DFT results

Crystal; Symmetry; Method; Remark; Result
W3TiB4; No. 25; DFT (PBEsol); -; "cell volume 81.43 Å³; number of formula units Z 1; volume per atom 10.18 Å³"
HfZrCu2Ga2; P-6m2; r2SCAN meta-GGA; -; "volume of the conventional unit cell 194.7 Å³; number of formula units Z 2; volume per atom 16.23 Å³"
Fe2PbS4; No. 87; SevenNet-l3i5 (machine-learned potential); doubtful: it relaxed to a cell whose proportions differ from the given one's by over 8%; "cell volume V 288.1 Å³; number of atoms in the cell 14"
SnCs2Br2Cl2I2; No. 69; DFT (PBEsol); -; cell volume V (36 atoms) 1319 Å³
NaH2PO4; No. 43; DFT (PBEsol); -; "cell volume V (Z = 8) 634.9 Å³; volume per atom 9.920 Å³"
AlHf3N; No. 63; r²SCAN+rVV10; -; cell volume V (Z = 4) 329.8 Å³
CoFe2Mn2; No. 166; r2SCAN meta-GGA; -; "volume of the unit cell (hexagonal axes, 15 atoms) 190.1 Å³; volume per atom 12.67 Å³"
Ta5Hg; P4/mmm; DFT-LDA; -; "volume of the conventional unit cell (Z = 1) 106.3 Å³; volume per atom 17.71 Å³"
α-quartz GeO2; P3121; DFT (PBE); -; "unit cell volume (Z = 3) 129.6 Å³; volume per atom 14.40 Å³"
Mg3TiPt4; Pmma; r2SCAN meta-GGA; -; cell volume (16 atoms) 248.2 Å³
HfSi; No. 225; DFT (PBEsol); -; "cell volume V 149.5 Å³; number of formula units Z 4"
MoTaN2; No. 51; DFT (PBEsol); -; "unit-cell volume (8 atoms) 81.57 Å³; volume per atom 10.20 Å³"